Computed values

Zr36CoAu17C18 in Amm2 by DFT-r2SCAN → site magnetic moment (max.) 1.80 μB, volume magnetization μ<sub>0M</sub> 0.00 T, Fermi-level spin polarization magnitude 0.00 %, FM stabilisation energy against the most favourable competing order -242 meV per magnetic atom
Ga<sub>2</sub>Au<sub>3</sub>Ag<sub>2</sub> in C2/m, monoclinic by DFT-r2SCAN → minimum Au–Ga interatomic distance 2.63 Å, minimum Ag–Ga interatomic distance 2.81 Å
TiZr<sub>3</sub>F<sub>15</sub> in C2/c, monoclinic by r2SCAN+U → calculated direct band gap 1.90 eV
Ag2CdSiS2Se2 in C2, -0.8% biaxial strain in the (001) plane by DFT-PBEsol → volume per atom 23.0 A^3/atom